DFT results

| Formula | Space group | Case | Functional | Remark | Result |
|---|---|---|---|---|---|
| BiInS3 | Pnma | Sn on In's site, in the growth that favours it most | r²SCAN+rVV10 with HSE06 band edges | - | ΔEf(q = +1) with the Fermi energy at the VBM -1.44 eV; ΔEf(q = -1) with the Fermi energy at the VBM 2.50 eV |
| CdO6Rb2Se2 | R-3m, No. 166 | substitutional N impurity at the O site, in the growth limit that most favours this defect | r²SCAN with HSE06 band edges | - | ΔEf(q = +1) with the Fermi energy at the VBM 3.11 eV; ΔEf(q = 0) with the Fermi energy at the VBM 4.09 eV; ΔEf(q = -1) with the Fermi energy at the VBM 6.44 eV |
| GeMg2N4Si | Pmn21, No. 31 | substitutional Al impurity at the Mg site, in the growth limit that most favours this defect | r²SCAN with HSE06 band edges | - | ΔEf(q = +1) with the Fermi energy at the VBM -1.43 eV; ΔEf(q = -1) with the Fermi energy at the VBM 5.78 eV |
| ordered In0.2Al0.8Sb | Imm2, No. 44 | interstitial Sb, in the growth limit that most favours this defect | r²SCAN+rVV10 with HSE06 band edges | further charges may be stable | ΔEf(q = +3) with the Fermi energy at the VBM 2.51 eV; ΔEf(q = +2) with the Fermi energy at the VBM 2.71 eV; ΔEf(q = +1) with the Fermi energy at the VBM 2.50 eV; ΔEf(q = 0) with the Fermi energy at the VBM 3.24 eV; ΔEf(q = -1) with the Fermi energy at the VBM 3.90 eV; ΔEf(q = -2) with the Fermi energy at the VBM 6.02 eV |
| Cu3S8Ta2Tl3 | C2, No. 5 | substitutional Mg impurity at the Cu site, 4c site (0.13, 0.25, 0.68), most favorable growth conditions for this defect | r²SCAN+rVV10 with HSE06 band edges | further charges may be stable | ΔEf(q = +1) with the Fermi energy at the VBM 0.15 eV; ΔEf(q = 0) with the Fermi energy at the VBM 2.28 eV; ΔEf(q = -1) with the Fermi energy at the VBM 4.94 eV |
| Ca2ZnN2 | I4/mmm | Ca on Zn's site, in the growth that favours it most | r²SCAN with HSE06 band edges | - | ΔEf(q = +1) with the Fermi energy at the VBM 1.67 eV; ΔEf(q = 0) with the Fermi energy at the VBM 2.01 eV; ΔEf(q = -1) with the Fermi energy at the VBM 3.75 eV; ΔEf(q = -2) with the Fermi energy at the VBM 5.57 eV |
| Ag2SnTeSe2 | Cmc21 | Te vacancy, in the growth that favours it most | r²SCAN+rVV10 with HSE06 band edges | further charges may be stable | ΔEf(q = 0) with the Fermi energy at the VBM 2.21 eV; ΔEf(q = -2) with the Fermi energy at the VBM 2.91 eV |
| carlfriesite (CaO8Te3) | - | substitutional S impurity at the O site, 8f position, fractional coordinates 0.1, 0.24, 0.12, synthesis conditions most favouring the defect | r²SCAN with HSE06 band edges | further charges may be stable | ΔEf(q = +2) with the Fermi energy at the VBM 2.91 eV; ΔEf(q = 0) with the Fermi energy at the VBM 4.93 eV |
| Zr2WO4(PO4)2 | Pbcn | Al on Zr's site, in the growth that favours it most | r²SCAN with HSE06 band edges | further charges may be stable | ΔEf(q = 0) with the Fermi energy at the VBM 2.02 eV; ΔEf(q = -1) with the Fermi energy at the VBM 3.83 eV |
| Hf3O8Sn | P2, No. 3 | Hf-site vacancy, 1a site (0, 0, 0), most favorable growth conditions for the defect | r²SCAN with HSE06 band edges | - | ΔEf(q = -3) with the Fermi energy at the VBM 13.76 eV; ΔEf(q = -4) with the Fermi energy at the VBM 16.07 eV |
| C6H4Ag2N2O5 | P21/c | S on O's site, site 4e at 0.27 0.04 0.38, in equilibrium with the phases into which the crystal would decompose | r²SCAN+rVV10 with HSE06 band edges | - | ΔEf(q = 0) with the Fermi energy at the VBM 0.70 eV |
| chalcopyrite GeMgP2 | - | substitutional C impurity at the P site, in the growth limit that most favours this defect | r²SCAN with HSE06 band edges | - | ΔEf(q = +2) with the Fermi energy at the VBM 3.67 eV; ΔEf(q = +1) with the Fermi energy at the VBM 3.73 eV; ΔEf(q = 0) with the Fermi energy at the VBM 3.06 eV; ΔEf(q = -1) with the Fermi energy at the VBM 3.42 eV |
| CsTe3TmZn | Cmcm, No. 63 | Zn-on-Tm antisite, in the growth limit that most favours this defect | r²SCAN+rVV10 with HSE06 band edges | further charges may be stable | ΔEf(q = +1) with the Fermi energy at the VBM 1.32 eV; ΔEf(q = 0) with the Fermi energy at the VBM 1.07 eV; ΔEf(q = -1) with the Fermi energy at the VBM 1.53 eV |
| CrK3MnO8 | R3m, No. 160 | interstitial Cr, assuming phase equilibrium with the bulk decomposition products | r²SCAN with HSE06 band edges | further charges may be stable | ΔEf(q = +3) with the Fermi energy at the VBM 3.56 eV; ΔEf(q = +2) with the Fermi energy at the VBM 2.96 eV; ΔEf(q = +1) with the Fermi energy at the VBM 3.54 eV |
| AgInTeS | Cc | interstitial H, in the growth that favours it most | r²SCAN+rVV10 with HSE06 band edges | further charges may be stable | ΔEf(q = +1) with the Fermi energy at the VBM 0.66 eV; ΔEf(q = -1) with the Fermi energy at the VBM 2.84 eV |
| Mg3ZnO4 | Pmmm | interstitial Zn, in the growth that favours it most | r²SCAN with HSE06 band edges | further charges may be stable | ΔEf(q = +2) with the Fermi energy at the VBM -0.10 eV; ΔEf(q = +1) with the Fermi energy at the VBM 3.90 eV; ΔEf(q = 0) with the Fermi energy at the VBM 8.20 eV |
| kesterite Cu2GeS4Zn | - | Zn-site vacancy, in the growth limit that most favours this defect | r²SCAN with HSE06 band edges | further charges may be stable | ΔEf(q = -1) with the Fermi energy at the VBM 2.15 eV; ΔEf(q = -2) with the Fermi energy at the VBM 2.54 eV |
| As4CdGeIn2 | I-42m, No. 121 | substitutional Li impurity at the Cd site, in the growth limit that most favours this defect | r²SCAN+rVV10 with HSE06 band edges | - | ΔEf(q = 0) with the Fermi energy at the VBM 0.92 eV; ΔEf(q = -1) with the Fermi energy at the VBM 0.94 eV |
| Ag3AuSSe | I213, No. 199 | substitutional Sr impurity at the Ag site, 12b position, fractional coordinates 0.86, 0, 0.25, optimal growth conditions for forming the defect | r²SCAN with HSE06 band edges | - | ΔEf(q = +1) with the Fermi energy at the VBM 0.41 eV; ΔEf(q = 0) with the Fermi energy at the VBM 1.41 eV |
| MgZnO2 | P3m1 | F on O's site, site 1a at 0 0 0.61, in the growth that favours it most | r²SCAN with HSE06 band edges | - | ΔEf(q = +1) with the Fermi energy at the VBM -1.94 eV; ΔEf(q = 0) with the Fermi energy at the VBM 1.52 eV; ΔEf(q = -1) with the Fermi energy at the VBM 5.67 eV |
| ZnO | F-43m | interstitial H, in the growth that favours it most | r²SCAN with HSE06 band edges | - | ΔEf(q = 0) with the Fermi energy at the VBM 1.73 eV |
| CdMg2S4Zn | I-42m, No. 121 | substitutional N impurity at the S site, in the growth limit that most favours this defect | r²SCAN with HSE06 band edges | - | ΔEf(q = +3) with the Fermi energy at the VBM 2.48 eV; ΔEf(q = +2) with the Fermi energy at the VBM 2.12 eV; ΔEf(q = +1) with the Fermi energy at the VBM 2.46 eV; ΔEf(q = 0) with the Fermi energy at the VBM 3.12 eV; ΔEf(q = -1) with the Fermi energy at the VBM 4.22 eV |
| α-Mg2O7V2 | - | vanadium-site vacancy, Wyckoff site 4e at 0.36, 0.74, 0.03, growth conditions giving the lowest defect formation energy | r²SCAN with HSE06 band edges | further charges may be stable | ΔEf(q = +2) with the Fermi energy at the VBM 2.96 eV; ΔEf(q = +1) with the Fermi energy at the VBM 3.96 eV; ΔEf(q = 0) with the Fermi energy at the VBM 4.98 eV; ΔEf(q = -1) with the Fermi energy at the VBM 8.12 eV; ΔEf(q = -2) with the Fermi energy at the VBM 12.31 eV |
| AgFSSr | P4/nmm, No. 129 | substitutional Li impurity at the Sr site, in the growth limit that most favours this defect | r²SCAN with HSE06 band edges | The perfect crystal gains by a distortion that a defect or a carrier set off in another calculation, so it is probably unstable at 0 K, and these numbers are for the undistorted form | ΔEf(q = 0) with the Fermi energy at the VBM 1.65 eV; ΔEf(q = -1) with the Fermi energy at the VBM 1.70 eV |